First-principles data

According to r²SCAN+rVV10 shifted to the HSE06 gap, C₁₀H₈CoN₂S₂ [C2/c] has a direct absorption edge (α = 1 μm⁻¹) of 3.23 eV, a theoretical offset of the absorption onset above the band gap of 0.02 eV, a direct absorption edge (α = 10 μm⁻¹) of 3.25 eV, an α_dir(589 nm) of 0.00 per μm and an ideal solar cell efficiency η (thickness L = 0.5 μm, direct absorption) of 2.1 %.
At the r²SCAN shifted to the HSE06 gap level, potassium octahydrotriborate [Cmcm] shows a direct absorption edge (α = 1 μm⁻¹) of 7.41 eV, a theoretical offset of the absorption onset above the band gap of 0.41 eV, a direct absorption edge (α = 10 μm⁻¹) of 7.58 eV, an α_dir(589 nm) of 0.00 per μm and an ideal solar cell efficiency η (thickness L = 0.5 μm, direct absorption) of 0.0 %.
According to r²SCAN shifted to the HSE06 gap, potassium dysprosium holmium oxide (K₃DyHo₂O₆) [C2/m] (remark: 4f levels left out) has a direct absorption edge (α = 1 μm⁻¹) of 5.76 eV, a theoretical offset of the absorption onset above the band gap of 0.19 eV, a direct absorption edge (α = 10 μm⁻¹) of 5.89 eV, an α_dir(589 nm) of 0.00 per μm and an ideal solar cell efficiency η (thickness L = 0.5 μm, direct absorption) of 0.0 %.
According to r²SCAN+rVV10 shifted to the HSE06 gap, Rb₄GeSe₄ [P4₂/nmc] has a direct absorption edge (α = 1 μm⁻¹) of 3.16 eV, a theoretical offset of the absorption onset above the band gap of 0.32 eV, a direct absorption edge (α = 10 μm⁻¹) of 3.55 eV, an α_dir(589 nm) of 0.00 per μm and an ideal solar cell efficiency η (thickness L = 0.5 μm, direct absorption) of 3.7 %.
According to r²SCAN shifted to the HSE06 gap, Dy₃Si₃O₁₀F [P2₁/c] (remark: 4f levels left out) has a direct absorption edge (α = 1 μm⁻¹) of 7.53 eV, a theoretical offset of the absorption onset above the band gap of 0.54 eV, a direct absorption edge (α = 10 μm⁻¹) of 8.02 eV, an α_dir(589 nm) of 0.00 per μm and an ideal solar cell efficiency η (thickness L = 0.5 μm, direct absorption) of 0.0 %.
At the r²SCAN+rVV10 shifted to the HSE06 gap level, KTlSiS₃ [C2/m] shows a direct absorption edge (α = 1 μm⁻¹) of 3.51 eV, a theoretical offset of the absorption onset above the band gap of 0.57 eV, a direct absorption edge (α = 10 μm⁻¹) of 3.73 eV, an α_dir(589 nm) of 0.00 per μm and an ideal solar cell efficiency η (thickness L = 0.5 μm, direct absorption) of 1.2 %.
At the r²SCAN+U shifted to the HSE06 gap level, Zn2MnSbO6 [P1] shows a direct absorption edge (α = 1 μm⁻¹) of 2.98 eV, a theoretical offset of the absorption onset above the band gap of 0.08 eV, a direct absorption edge (α = 10 μm⁻¹) of 3.78 eV, an α_dir(589 nm) of 0.00 per μm and an ideal solar cell efficiency η (thickness L = 0.5 μm, direct absorption) of 3.8 %.
At the r²SCAN shifted to the HSE06 gap level, lithium imide [Pnma] shows a direct absorption edge (α = 1 μm⁻¹) of 3.79 eV, a theoretical offset of the absorption onset above the band gap of 0.04 eV, a direct absorption edge (α = 10 μm⁻¹) of 5.35 eV, an α_dir(589 nm) of 0.00 per μm and an ideal solar cell efficiency η (thickness L = 0.5 μm, direct absorption) of 0.3 %.
According to r²SCAN shifted to the HSE06 gap, Li₂GaAlSi₂O₈·2H₂O [P2₁] has a direct absorption edge (α = 1 μm⁻¹) of 7.36 eV, a theoretical offset of the absorption onset above the band gap of 0.96 eV, a direct absorption edge (α = 10 μm⁻¹) of 7.74 eV, an α_dir(589 nm) of 0.00 per μm and an ideal solar cell efficiency η (thickness L = 0.5 μm, direct absorption) of 0.0 %.
At the r²SCAN shifted to the HSE06 gap with spin–orbit coupling level, TlBCl₄ [P4̄2₁c] shows a direct absorption edge (α = 1 μm⁻¹) of 5.30 eV, a theoretical offset of the absorption onset above the band gap of 0.06 eV, a direct absorption edge (α = 10 μm⁻¹) of 5.40 eV, an α_dir(589 nm) of 0.00 per μm and an ideal solar cell efficiency η (thickness L = 0.5 μm, direct absorption) of 0.0 %.
According to r²SCAN shifted to the HSE06 gap, NaClO4 [Pnma] has a direct absorption edge (α = 1 μm⁻¹) of 8.74 eV, a theoretical offset of the absorption onset above the band gap of 1.05 eV, a direct absorption edge (α = 10 μm⁻¹) of 9.11 eV, an α_dir(589 nm) of 0.00 per μm and an ideal solar cell efficiency η (thickness L = 0.5 μm, direct absorption) of 0.0 %.
At the r²SCAN shifted to the HSE06 gap level, Cs₂C₃HO₃N₃·2H₂O [Imm2] shows a direct absorption edge (α = 1 μm⁻¹) of 6.42 eV, a theoretical offset of the absorption onset above the band gap of 0.44 eV, a direct absorption edge (α = 10 μm⁻¹) of 6.49 eV, an α_dir(589 nm) of 0.00 per μm and an ideal solar cell efficiency η (thickness L = 0.5 μm, direct absorption) of 0.0 %.
According to r²SCAN+rVV10 shifted to the HSE06 gap, cesium cadmium iodide (Cs₃CdI₅) [Pnma] has a direct absorption edge (α = 1 μm⁻¹) of 4.02 eV, a theoretical offset of the absorption onset above the band gap of 0.13 eV, a direct absorption edge (α = 10 μm⁻¹) of 4.47 eV, an α_dir(589 nm) of 0.00 per μm and an ideal solar cell efficiency η (thickness L = 0.5 μm, direct absorption) of 0.0 %.
At the r²SCAN shifted to the HSE06 gap level, 2H-YCuO₂ shows a direct absorption edge (α = 1 μm⁻¹) of 4.06 eV, a theoretical offset of the absorption onset above the band gap of 0.11 eV, a direct absorption edge (α = 10 μm⁻¹) of 4.10 eV, an α_dir(589 nm) of 0.00 per μm and an ideal solar cell efficiency η (thickness L = 0.5 μm, direct absorption) of 0.0 %.
At the r²SCAN+rVV10 shifted to the HSE06 gap level, cesium lanthanum dysprosium selenide (Cs₃LaDy₂Se₆) [C2/m] (remark: 4f levels left out) shows a direct absorption edge (α = 1 μm⁻¹) of 3.23 eV, a theoretical offset of the absorption onset above the band gap of 0.55 eV, a direct absorption edge (α = 10 μm⁻¹) of 3.37 eV, an α_dir(589 nm) of 0.00 per μm and an ideal solar cell efficiency η (thickness L = 0.5 μm, direct absorption) of 2.3 %.
At the r²SCAN+U shifted to the HSE06 gap level, thallium cobalt scandium fluoride (TlCoScF₆) [C2/m] shows a direct absorption edge (α = 1 μm⁻¹) of 4.99 eV, a theoretical offset of the absorption onset above the band gap of 1.15 eV, a direct absorption edge (α = 10 μm⁻¹) of 6.39 eV, an α_dir(589 nm) of 0.00 per μm and an ideal solar cell efficiency η (thickness L = 0.5 μm, direct absorption) of 0.0 %.